DFT results

C5H9Al3FN2O12P3 (space group P-1) | r2SCAN+rVV10 | E_above_hull 91 meV per atom | cohesive energy per atom 5.24 eV/atom | calculated density 2.16 g/cm³
Sb6O13 (space group Imm2) | r2SCAN shifted to the HSE06 gap | refractive index for 589 nm light polarised parallel to the a-axis 2.00 | index of refraction for b-polarized light (589 nm) 2.08 | index of refraction along c at a wavelength of 589 nm 2.00
Pd1 Sn4 Sr1 (space group Cmcm) | r²SCAN | CIE 1976 lightness 86 | a* coordinate in CIELAB color space 2 | colour coordinate b* 2 | chroma C* 3
K2NaAsBr2Cl4 (space group I4/mmm) | r²SCAN | lowest ω_opt(Γ) (< 0 if imaginary) -62.97 cm^-1 | ⟨ε_∞⟩ 3.177 | orientationally averaged refractive index in the long-wavelength limit 1.782 | optical birefringence (extraordinary minus ordinary) 0.092
Cu8 O40 Si1 Ti15 (space group P1) | HSE (remark: the magnetic order is undecided) | magnetic moment 0.00 μ_B/atom
O9 P2 Te2 (space group Cc), point defect V_Te, Wyckoff 4a (0.03, 0.47, 0.06), at the chemical potential limit that most favors the defect | r2SCAN with HSE06 band edges (remark: further charges may be stable) | E_form (E_F at midgap) 3.93 eV
Al2 Ba3 O8 U1 (space group P-3m1) | r2SCAN+U | magnetic moment 0.14 μ_B/atom
Bi4 O19 Ru6 (space group P1) | r²SCAN | calculated density 8.00 g/cm³ | formation energy ΔE_cp relative to the most competing phases 77 meV per atom | cohesive energy per atom 4.62 eV/atom
Cr1 Pt3 Si2 (space group P-62m) | r²SCAN | calculated band-gap energy 0.00 eV
Hf2ScMn3Ge3 (space group Amm2) | r²SCAN | density of states within about 0.4 eV of the Fermi energy 0.537 states/eV per atom | electron spin polarization in an energy window around E_F -29.52 % | maximum zone-centre vibrational frequency of the computational cell 259.1 cm^-1 | largest single-site spin moment (m_max) 3.563 Bohr magnetons | ΔH_mix relative to ScMnGe (P-62m) and HfMnGe (P-62m) 4.748 meV per atom
F6 Ni1 Pt1 (space group P-31c) | r2SCAN+U shifted to the HSE06 gap | refractive index perpendicular to the c axis at 589 nm 1.79 | index of refraction along c at a wavelength of 589 nm 1.81
NaC2S2 (space group C2/m) | AM05 | E_form -0.02 eV/atom